Computed values

AgCuIn2S4 in I-42m, at 300 K
functional: r2SCAN
frequency below which heat is carried (50%): 31 cm-1
frequency below which heat is carried (90%): 91 cm-1

Ba4Cu3SnO9 in Pm-3n, at 600 K
functional: r2SCAN
frequency below which heat is carried (50%): 60 cm-1
frequency below which heat is carried (90%): 183 cm-1

Ba3Si2B6O16 in P-1, at 600 K
functional: r2SCAN
frequency below which heat is carried (50%): 66 cm-1
frequency below which heat is carried (90%): 475 cm-1

I6 O18 Pt1 Rb2 in R-3, rhombohedral, T/K = 600
functional: r2SCAN
frequency below which heat is carried (50%): 34 cm-1
frequency below which heat is carried (90%): 159 cm-1

Ge2 Mg6 Si1 in Immm, orthorhombic, T/K = 300
functional: r2SCAN
frequency below which heat is carried (50%): 80 cm-1
frequency below which heat is carried (90%): 211 cm-1

As1 Ca1 P2 in P-1, triclinic, T/K = 300
functional: r2SCAN
frequency below which heat is carried (50%): 57 cm-1
frequency below which heat is carried (90%): 136 cm-1

As1 La3 O3 in C2/m, monoclinic, T/K = 600
functional: r2SCAN
frequency below which heat is carried (50%): 54 cm-1
frequency below which heat is carried (90%): 155 cm-1

olivine lithium iron phosphate, T/K = 300
functional: r2SCAN+U
frequency below which heat is carried (50%): 80 cm-1

Ba2In2O5 in Ima2, at 300 K
functional: r2SCAN
frequency below which heat is carried (50%): 41 cm-1
frequency below which heat is carried (90%): 162 cm-1

Be1 Cu2 Ge1 S4 in I-42m, tetragonal, T/K = 600
functional: r2SCAN
frequency below which heat is carried (50%): 44 cm-1
frequency below which heat is carried (90%): 123 cm-1

Al1 Co5 O8 in R-3m, rhombohedral, T/K = 600
functional: r2SCAN+U
frequency below which heat is carried (50%): 102 cm-1
frequency below which heat is carried (90%): 279 cm-1

K1 O8 S2 V1 in C2/m, monoclinic, T/K = 300
functional: r2SCAN+U
frequency below which heat is carried (90%): 377 cm-1